Calculated properties

Crystal & Symmetry & Functional & Net moment per magnetic atom with spins free to turn [μB] \\
\hline
FeGeO3 clinopyroxene & C2/c & r2SCAN+U & 0.00 \\